Calculated properties

Cu₃InO₂ [R3̄m, No. 166] by MACE-MPA-0 (machine-learned potential) => volume of the unit cell (hexagonal axes, 18 atoms) 287.7 Å³, volume per atom 15.98 Å³
CeS [Fm3̄m, No. 225] by MACE-MPA-0 (machine-learned potential) => volume of the unit cell 184.9 Å³, number of formula units Z 4
MgZnO2 [Pmmn] by MACE-MPA-0 (machine-learned potential) => volume of the unit cell 79.30 Å³, number of atoms in the cell 8, volume per atom 9.912 Å³
Cl₃Te [Cm, No. 8] by r²SCAN+D3(BJ) => volume of the unit cell 480.0 Å³, number of formula units Z 4
Rb3AgCu2Cl8 [C2/m] by r²SCAN+U+rVV10 => volume of the unit cell (28 atoms) 771.1 Å³, volume per atom 27.54 Å³
As₃Ga₂In₂P [P3m1, No. 156] by SOGGA => volume of the unit cell 195.5 Å³, number of atoms in the cell 8
Ca5MgZn4 [P4/mmm] by DFT (r2SCAN) => volume of the unit cell 257.1 Å³, number of formula units Z 1
β-Ba₂O₄Ti by r²SCAN+rVV10 => volume of the unit cell (Z = 4) 489.4 Å³